| Crystal | Space group | Theory | Result |
|---|---|---|---|
| La2RuZn | P21/m | r2SCAN | ω_p 2.94 eV; root-mean-square Fermi velocity 3.36 ×10⁵ m/s; λ × ρ_0 21.2 ×10⁻¹⁶ Ω m²; minimum plasma frequency 2.54 eV; largest principal plasma frequency 3.37 eV; ρλ product along the best axis 17.4 ×10⁻¹⁶ Ω m² |
| TiNb3Cr8 | P3m1 | r2SCAN | ω_p 2.67 eV; root-mean-square Fermi velocity 2.42 ×10⁵ m/s; λ × ρ_0 18.5 ×10⁻¹⁶ Ω m²; minimum plasma frequency 2.05 eV; largest principal plasma frequency 2.94 eV; ρλ product along the best axis 16.4 ×10⁻¹⁶ Ω m² |
| V8Pt | I4/mmm | r2SCAN | ω_p 4.60 eV; root-mean-square Fermi velocity 3.35 ×10⁵ m/s; λ × ρ_0 8.38 ×10⁻¹⁶ Ω m²; minimum plasma frequency 4.04 eV; largest principal plasma frequency 5.57 eV; ρλ product along the best axis 5.49 ×10⁻¹⁶ Ω m² |
| BaCaPtSi3 | Fmmm | r2SCAN | ω_p 2.93 eV; root-mean-square Fermi velocity 4.43 ×10⁵ m/s; λ × ρ_0 27.0 ×10⁻¹⁶ Ω m²; minimum plasma frequency 1.65 eV; largest principal plasma frequency 3.41 eV; ρλ product along the best axis 20.4 ×10⁻¹⁶ Ω m² |
| Ni8ZnSi2 | C2/m | r2SCAN | ω_p 4.13 eV; root-mean-square Fermi velocity 3.46 ×10⁵ m/s; λ × ρ_0 10.8 ×10⁻¹⁶ Ω m²; minimum plasma frequency 3.90 eV; largest principal plasma frequency 4.38 eV; ρλ product along the best axis 10.0 ×10⁻¹⁶ Ω m² |
| CeRh6Ge4 | P-6m2 | r2SCAN | ω_p 2.29 eV; root-mean-square Fermi velocity 2.21 ×10⁵ m/s; λ × ρ_0 25.7 ×10⁻¹⁶ Ω m²; minimum plasma frequency 2.04 eV; largest principal plasma frequency 2.72 eV; ρλ product along the best axis 17.9 ×10⁻¹⁶ Ω m² |
| CaPtCd | Pnma | r2SCAN | ω_p 4.44 eV; root-mean-square Fermi velocity 6.84 ×10⁵ m/s; λ × ρ_0 17.9 ×10⁻¹⁶ Ω m²; minimum plasma frequency 4.24 eV; largest principal plasma frequency 4.56 eV; ρλ product along the best axis 17.1 ×10⁻¹⁶ Ω m² |
| BaCoN3 | Cmcm | r2SCAN | ω_p 2.00 eV; root-mean-square Fermi velocity 3.52 ×10⁵ m/s; λ × ρ_0 46.6 ×10⁻¹⁶ Ω m²; minimum plasma frequency 0.21 eV; largest principal plasma frequency 2.53 eV; ρλ product along the best axis 28.1 ×10⁻¹⁶ Ω m² |
| Ti4ZnGeC2 | P-6m2 | r2SCAN | ω_p 3.52 eV; root-mean-square Fermi velocity 4.14 ×10⁵ m/s; λ × ρ_0 17.6 ×10⁻¹⁶ Ω m²; minimum plasma frequency 1.55 eV; largest principal plasma frequency 4.17 eV; ρλ product along the best axis 13.0 ×10⁻¹⁶ Ω m² |
| Ca3Pd3Al | Cmcm | r2SCAN | ω_p 3.51 eV; root-mean-square Fermi velocity 4.80 ×10⁵ m/s; λ × ρ_0 20.9 ×10⁻¹⁶ Ω m²; minimum plasma frequency 2.58 eV; largest principal plasma frequency 4.50 eV; ρλ product along the best axis 14.9 ×10⁻¹⁶ Ω m² |
| Pr2Zn5Pb | Cmcm | r2SCAN | ω_p 2.95 eV; root-mean-square Fermi velocity 4.17 ×10⁵ m/s; λ × ρ_0 26.2 ×10⁻¹⁶ Ω m²; minimum plasma frequency 1.90 eV; largest principal plasma frequency 3.89 eV; ρλ product along the best axis 15.3 ×10⁻¹⁶ Ω m² |
| Ni3Zn2Al | P-3m1 | r2SCAN | ω_p 6.45 eV; root-mean-square Fermi velocity 5.86 ×10⁵ m/s; λ × ρ_0 7.29 ×10⁻¹⁶ Ω m²; minimum plasma frequency 6.30 eV; largest principal plasma frequency 6.53 eV; ρλ product along the best axis 7.10 ×10⁻¹⁶ Ω m² |
| A15 Nb3Os | Pm-3n | r2SCAN | ω_p 4.84 eV; root-mean-square Fermi velocity 4.74 ×10⁵ m/s; λ × ρ_0 10.7 ×10⁻¹⁶ Ω m² |
| La2Pt15Ag2 | R-3m | r2SCAN | ω_p 3.65 eV; root-mean-square Fermi velocity 3.78 ×10⁵ m/s; λ × ρ_0 15.3 ×10⁻¹⁶ Ω m²; minimum plasma frequency 3.39 eV; largest principal plasma frequency 4.12 eV; ρλ product along the best axis 12.1 ×10⁻¹⁶ Ω m² |
| Sc2TiIn3 | Cmmm | r2SCAN | ω_p 3.46 eV; root-mean-square Fermi velocity 4.76 ×10⁵ m/s; λ × ρ_0 21.4 ×10⁻¹⁶ Ω m²; minimum plasma frequency 2.75 eV; largest principal plasma frequency 3.93 eV; ρλ product along the best axis 16.8 ×10⁻¹⁶ Ω m² |
| Zr3Pd2Cu | P4/mmm | r2SCAN | ω_p 4.76 eV; root-mean-square Fermi velocity 3.90 ×10⁵ m/s; λ × ρ_0 9.44 ×10⁻¹⁶ Ω m² |